Simulation summary

Ni2MnFe (P4/mmm) | PBE | magnetic moment 7.51 μB/formula unit
TiCoNaO₄ (P2₁/m, #11) | r2SCAN | magnetic moment per formula unit 0.00 μB
InYTe₃ (Cmc2₁, #36) | r²SCAN+rVV10 | M_tot 0.00 μB per formula unit
NiPtCo (P3m1, #156) | PBE (remark: another spin order may be lower) | total magnetic moment 2.76 μB/formula unit